Computed values

| compound | symmetry | case | method | remark | result |
|---|---|---|---|---|---|
| CaZnSi3O8 | P-1, no. 2 | - | hybrid DFT (HSE06) | - | calculated band gap 6.03 eV |
| 4H-SiC channel with an a-Zr0.7Y0.3O1.85 dielectric | - | - | r²SCAN with hybrid band edges | a learned potential made the glass; this method failed a lab check: barrier for electrons | electron barrier 0.387 eV |
| Zn3BeTe4 | P-43m | Al on Zn's site, in the growth that favours it most | r²SCAN+rVV10 with HSE06 band edges | - | formation energy with Fermi level at valence band top (charge +1) -0.84 eV; formation energy with Fermi level at valence band top (charge 0) 1.79 eV; formation energy with Fermi level at valence band top (charge -1) 3.75 eV |
| Sr3SeS2 | Immm, no. 71 | - | hybrid DFT (HSE06) | - | calculated band gap 3.25 eV |
| Tl4TmBi3S8 | R-3m, no. 166 | - | r²SCAN+rVV10 | - | hole mass (in the ab plane) 0.33 m_e; hole mass (along c) 0.48 m_e |
| Na4Y3ScS8 | R-3m | - | r²SCAN shifted to the HSE06 gap | - | refractive index at 589 nm (across c) 2.39; refractive index at 589 nm (along c) 2.24 |
| Y4GaGe3 | Pmm2, no. 25 | - | DFT (r2SCAN) | - | density 5.81 g/cm³; energy above competing phases 10 meV/atom; cohesive energy 4.81 eV/atom; states at Fermi level 0.52 per eV per atom |
| NaAlH3BP2O10 | C2/c | - | DFT (r2SCAN) | - | energy above hull 0.0 meV/atom; cohesive energy 5.23 eV/atom; density 2.85 g/cm³ |